DFT results

SevenNet-0 (machine-learned potential) gives Zr4TaC5 (I4/mmm) a cell volume of 254.0 Å³ and a number of formula units Z of 2.
r²SCAN gives trigonal In2Zn2CaBa (P-3m1, No. 164) a unit cell volume of 164.0 Å³ and a number of formula units Z of 1.
PET-OMAD-S (machine-learned potential) predicts that PtPd (P-6m2) has a conventional cell volume of 29.59 Å³, a number of atoms in the cell of 2 and a volume per atom of 14.80 Å³.
LDA gives antifluorite Mg2Ge a volume of the unit cell (12 atoms) of 253.3 Å³ and a volume per atom of 21.11 Å³.
SevenNet-0 (machine-learned potential) gives marcasite-type FeSe2 (Pnnm) a unit cell volume (Z = 2) of 100.2 Å³.
PBEsol gives tetragonal PbTiSr2O6 (P4/mmm, No. 123) a volume of the conventional unit cell of 134.3 Å³, a number of atoms in the cell of 10 and a volume per atom of 13.43 Å³.
PBEsol predicts that Nb5Ga2C3 (R-3m) has a volume of the unit cell (hexagonal axes, 30 atoms) of 405.1 Å³ and a volume per atom of 13.50 Å³.
HSE06 predicts that trigonal Zn2Be4Se5Te (P3m1, No. 156) has a unit cell volume of 238.8 Å³ and a number of formula units Z of 1.
LDA predicts that LiH (Fm-3m) has a unit-cell volume (8 atoms) of 59.74 Å³ and a volume per atom of 7.467 Å³.
r²SCAN predicts that ScRh3C (Pm-3m) has a volume of the conventional unit cell of 67.60 Å³ and a number of atoms in the cell of 5.
HSE06 gives orthorhombic Y2BaS4 (Pnma, No. 62) a unit cell volume (Z = 4) of 718.2 Å³.
r²SCAN predicts that trigonal Sn2Mo3Ti (P3m1, No. 156) has a volume of the conventional unit cell of 1697 Å³, a number of atoms in the cell of 78 and a volume per atom of 21.76 Å³.